r²SCAN predicts that Mo₃Zn (Pm3̄n) has a magnetic moment per formula unit of 0.00 μB. r²SCAN gives Hf₆PoTe₂ (P6₃/mcm) a magnetic moment per formula unit of 0.00 μB. r²SCAN+rVV10 predicts that CsHgIBr2 (Pmm2) has a magnetic moment per formula unit of 0.00 μB. r²SCAN+rVV10 gives LaSbOTe2 (R-3m) a magnetic moment per formula unit of 0.00 μB. GGA-PBE gives BaMg4Si2 (P42/mnm) a magnetic moment per formula unit of 0.00 μB. r²SCAN predicts that ZrTa₃Fe₇Co (P3m1) has a magnetic moment per formula unit of 16.48 μB. r²SCAN gives La₃CrN₅ (I4/mcm) a magnetic moment per formula unit of 0.00 μB. HISS predicts that Rb₄IrS₄ (C2/m) (remark: not the ground state) has a magnetic moment per formula unit of 3.00 μB. LDA gives Fe₂Co₃PtNi₂ (Cmmm) (remark: another spin order may be lower) a magnetic moment per formula unit of 11.30 μB. GGA-PBEsol predicts that La₂Fe₄AsPN₂ (Amm2) (remark: doubtful: it relaxed to a cell whose proportions differ from the given one's by over 8%) has a magnetic moment per formula unit of 0.10 μB. r²SCAN+U gives Sr₂Co₂O₅ (P4/mbm) a magnetic moment per formula unit of 0.00 μB. HSEsol gives Heusler Ru₂MnGa (Fm3̄m) (remark: in its own antiferromagnetic order) a magnetic moment per formula unit of 0.00 μB. r²SCAN predicts that LiBC7 (Pnma) has a magnetic moment per formula unit of 0.00 μB. r²SCAN+rVV10 gives BaAlAc₃Te₃ (Pm3̄m) a magnetic moment per formula unit of 0.00 μB. r²SCANh predicts that Sr₂MgCdAs₂Se (R3m) has a magnetic moment per formula unit of 0.00 μB. r²SCAN+rVV10 predicts that Y2O2(O2) (C2/m) has a magnetic moment per formula unit of 0.00 μB.